Simulation summary

Task: estimate the DFT (r2SCAN) result for Ru2AlSn in P4/mmm.
Answer: real permittivity ε′ at 633 nm 8.7 and imaginary dielectric function ε_2(633 nm) 8.5

Task: estimate the DFT (r2SCAN) result for Rh5 Si1 Zr2 in Pbam, no. 55.
Answer: real permittivity ε′ at 633 nm 15 and imaginary dielectric function ε_2(633 nm) 28

Q: What does DFT (r2SCAN) give for Ag2 Al5 in R-3m, no. 166?
A: The real permittivity ε′ at 633 nm is -31 and the imaginary dielectric function ε_2(633 nm) is 26.

Q: What does DFT (r2SCAN) give for In2 La3 Zn3 in Cmcm, no. 63?
A: The real permittivity ε′ at 633 nm is -1.7 and the imaginary dielectric function ε_2(633 nm) is 23.

Task: estimate the DFT (r2SCAN) result for Y5S6 in C2/m.
Answer: real permittivity ε′ at 633 nm -1.6 and imaginary dielectric function ε_2(633 nm) 1.4

Q: What does DFT (r2SCAN) give for Nb3 Ni1 Si3 in C2/m, no. 12?
A: The real permittivity ε′ at 633 nm is 3.0 and the imaginary dielectric function ε_2(633 nm) is 21.

Task: estimate the DFT (r2SCAN) result for S5 Sc6 Se1 in C2/m, no. 12.
Answer: real permittivity ε′ at 633 nm -6.3 and imaginary dielectric function ε_2(633 nm) 3.6

Q: What does DFT (r2SCAN) give for Au7 Cu5 La1 in Imm2, no. 44?
A: The real permittivity ε′ at 633 nm is -11 and the imaginary dielectric function ε_2(633 nm) is 14.